At the DFT-LDA level, Ca2OTe (space group P4/nmm) shows an effective mass of electrons of 0.32 mₑ.

At the r²SCAN level, Pd10Au11Sn3 (space group P4mm) shows a (ρλ)_max (worst transport axis) of 63.8 ×10⁻¹⁶ Ω m².

At the r²SCAN level, GaPO4·H2O (space group C2/c) shows a d_NN(H–O) of 1.01 Å, a d_NN(P–O) of 1.52 Å and a d_NN(Ga–O) of 1.89 Å.

At the r2SCAN+rVV10 level, F-43m cadmium selenide (110) deposited on R-3m strontium cyanamide (11-20) shows an interface separation energy of 0.76 J/m2, a shortest distance across the interface of 2.29 Å and an interface dipole potential step ΔV of 1.90 eV.

At the HSE level, MnPaF6 (space group R-3) shows a magnitude of the largest Mn magnetic moment within atomic spheres of 4.28 Bohr magnetons and a magnitude of the largest Pa magnetic moment within atomic spheres of 0.81 Bohr magnetons.

According to r2SCAN+rVV10, P6_3/mmc InGaO3(10-12) deposited on F-43m indium antimonide (110) has an interface separation energy of 0.87 J/m2, a shortest distance across the interface of 2.06 Å and an interface dipole potential step ΔV of 1.38 eV.

At the HSE level, HfZr3V4Ge4 (space group I4mm) shows a V/N of 16.6 Å³ per atom.

At the r2SCAN+rVV10 level, CuGeSe3 (space group C2/m) shows a N(E_F) of 0.42 per eV per atom.

According to r²SCAN, AuGeAs (space group C2) has a single-crystal elastic constant C46 of -11.7 GPa.

According to r2SCAN+rVV10, C12H11NO3S2 (space group P2_1) has a compression modulus of 10 GPa.

According to HSE, Nb3Ru4In (space group R-3m) (-1.5% biaxial strain in the (0001) plane) has a calculated electronic band gap of 0.00 eV.

According to r²SCAN, BaPdMoO6 (space group P312) (at 600 K) has a κ_lat (a axis) of 2.2 W m⁻¹ K⁻¹, a lattice thermal conductivity along the b axis of 2.2 W m⁻¹ K⁻¹ and a κ_L,c of 1.2 W m⁻¹ K⁻¹.

At the r²SCAN level, Y3Pd7 (space group C2/m) shows a d_NN(Y–Pd) of 2.79 Å.

According to r2SCAN+rVV10, glassy Hf–Si–O–N (23.1 at.% Hf, 15.4 at.% Si, 30.8 at.% O and 30.8 at.% N) (remark: a learned potential made the glass) has an ion-clamped dielectric constant of 4.77 and a static dielectric constant ε_0 of 16.2.

According to r²SCAN, Heusler HoPd2Sn has an electronic density of states N(E_F) with SO coupling of 0.45 per eV per atom.

At the r2SCAN+SOC level, In4NAs3 (space group P3m1) (at 1.5 GPa) shows a V/N of 24.5 Å³ per atom.